DFT results

potassium lithium fluoride K2LiF4 (C2/m, No. 12) by r²SCAN => energy above hull 64 meV/atom, cohesive energy 3.53 eV/atom, states at Fermi level 0.86 per eV per atom, unenhanced Sommerfeld coefficient 14.14 mJ/(mol K²), density 2.66 g/cm³
rhombohedral B4C (R-3m, No. 166) by r²SCAN => isochoric heat capacity (50 K) 0.5 J/(mol K), isochoric heat capacity (100 K) 4.5 J/(mol K), isochoric heat capacity (200 K) 26.0 J/(mol K), isochoric heat capacity (298 K) 51.0 J/(mol K), isochoric heat capacity (600 K) 95.0 J/(mol K), isochoric heat capacity (1000 K) 112.5 J/(mol K) [experiment: heat capacity 55.25 J/(mol K) (298 K)]
ordered Hf0.5Zr0.25Ti0.25N (R-3m, No. 166), (11-20) slab, 7.9 Å thick film by PBEsol+DMFT => electronic heat capacity coefficient γ 2.336 mJ/(mol K²)
Mg-Pd-In compound Mg4PdIn (I4/mcm, No. 140) by r²SCAN => energy above hull 51 meV/atom, cohesive energy 2.52 eV/atom, states at Fermi level 0.32 per eV per atom, unenhanced Sommerfeld coefficient 4.50 mJ/(mol K²), density 4.14 g/cm³
Hf2SbSe6 (P-31m) by r²SCAN+rVV10, harmonic => ratio of the lowest phonon gap's upper edge to its lower (1 if there is no gap) by r2SCAN 1, zero-point energy by r2SCAN 24.1 meV per atom, vibrational entropy at 298 K by r2SCAN 360.9 J/(mol K)
Ti2CSb (P6_3/mmc, No. 194) by r²SCAN, harmonic => ratio of the lowest phonon gap's upper edge to its lower (1 if there is no gap) by r2SCAN 1.59, zero-point energy by r2SCAN 53.5 meV per atom, vibrational entropy at 298 K by r2SCAN 94.0 J/(mol K)
Ca4LaS5 (I4/mmm) by r²SCAN => energy above hull 28 meV/atom, cohesive energy 5.13 eV/atom, states at Fermi level 0.16 per eV per atom, unenhanced Sommerfeld coefficient 3.7 mJ/(mol K²), density 3.22 g/cm³
InV4C2Sb (P-6m2, No. 187) by PBEsol+DMFT => electronic heat capacity coefficient γ 17.856 mJ/(mol K²)